Simulation summary

| Formula | Space group | Method | Total spin moment per formula unit [μB] |
|---|---|---|---|
| Mn2RuGe | P4/mmm | r²SCAN | 0.00 |